DFT results

formula & symmetry & case & theory & remark & result \\
\hline
Hf3O3N2 & Cmcm & - & HSE & - & calculated bandgap energy 4.58 eV \\
Co5Ni6Pt & Cmmm & - & r²SCAN + spin-orbit coupling & - & spin magnetization μ₀M 1.27 T \\
Ag3ClF4 & Cc & - & r²SCAN & - & calculated bandgap energy 0.13 eV \\
HfZrMoPt & P4mm & - & r²SCAN & - & average volume per atom 18.2 A^3/atom \\
Ti4Mn2Ga5 & P2/m & - & r²SCAN & - & ħω_p 1.62 eV; root-mean-square Fermi velocity 1.72 ×10⁵ m/s; ρ·λ 35.1 ×10⁻¹⁶ Ω m²; lowest Drude plasma frequency 1.42 eV; largest principal plasma frequency 1.86 eV; best-axis ρλ 27.2 ×10⁻¹⁶ Ω m² \\
AgHBr₃ & P1̄ & - & HSE & - & calculated bandgap energy 2.32 eV \\
OsSbP & P2₁/c & - & r²SCAN & - & density 10.52 g/cm^3; formation energy with respect to competing phases 78 meV per atom; E_coh per atom 4.91 eV/atom \\
MgTiAuCu & F4̄3m & - & EAM (force field) & - & polycrystalline shear modulus in the Voigt-Reuss-Hill approximation 22.38 GPa; Hill Young's modulus E_H 63.25 GPa; C11 129.3 GPa; C12 117.0 GPa; C44 48.89 GPa; ν_H 0.413 \\
ZrPtSi3 & P2/m & - & r²SCAN & metallic, and in good metals electrons carry most of the heat & Pugh's ductility index (B/G) 2.10; longitudinal sound velocity 5.87 km/s; transverse speed of sound 3.17 km/s; v_m 3.53 km/s; Debye temperature (Θ_D) 412 K; theoretical minimum κ_L 1.0 W/m·K \\
Mg₃RuRh₂Sn₃ (101̄0) surface & P6̄2m & d_slab = 19.5 Å & rMS-RPBEl & - & mean density of states in a window of roughly ±0.2 eV centred on E_F 0.499 states/eV per atom \\
Ba₂₄Zr₃RuO₃₁S & Cm & - & r²SCAN & the magnetic order is undecided & max. atomic moment 1.18 μ_B; magnetization 0.02 T; ferromagnetic stabilization energy relative to the lowest competing magnetic order -0.1 meV per magnetic atom \\
AuGaSe₂ & I4̄2m & - & r²SCAN+rVV10 & - & average net Bader charge per Au atom -0.06 e; average net Bader charge per Ga atom 1.04 e; average net Bader charge per Se atom -0.49 e \\
Sr3Ga4O9 & P-1 & Li on Sr's site, site 2i at 0.06 0.05 0.19 & r²SCAN with HSE06 band edges & - & unpaired-spin count for q = +1 0.00; unpaired-spin count for q = 0 1; unpaired-spin count for q = -1 0.00 \\
Fe₄Pd₅Pt & P4/mmm & - & r²SCAN & - & Fe spin moment magnitude (with SOC) 3.29 μ_B; Pd spin moment magnitude (with SOC) 0.36 μ_B; net spin moment with SOC 14.51 μB per formula unit \\
LaGeSi & Imma & - & r²SCAN & - & elastic modulus c11 110 GPa; elastic modulus c12 43.8 GPa; elastic modulus c13 63.8 GPa; elastic modulus c22 109 GPa; elastic modulus c23 74.1 GPa; elastic modulus c33 98.3 GPa \\
MgVI₄ & P2/m & - & r²SCAN+D3(BJ) & - & compression modulus 19 GPa \\